First-principles data

We ran r²SCAN+U on Ba2AlV2F11 in P32 and found that its conventional cell volume is 668.2 Å³ and its number of atoms in the cell is 48. We ran PBE on HfTa in Pm-3m and found that its conventional cell volume is 40.14 Å³ and its number of atoms in the cell is 2. When WAl2C3 in Cmc21 is calculated with r2SCAN, the conventional cell volume is 298.3 Å³ and the number of formula units Z is 4. When NiO<sub>6</sub>VY<sub>2</sub> in R-3 is calculated with r2SCAN (remark: doubtful), the conventional cell volume (hexagonal axes, 30 atoms) is 329.5 Å³ and the volume per atom is 10.98 Å³.